According to r2SCAN+D3(BJ), C10H12N2O8S2 in P-1 (at 1 GPa) has a longest distance from H to its first shell of neighbours of 1.080 Å and a change in volume of -4.997 %.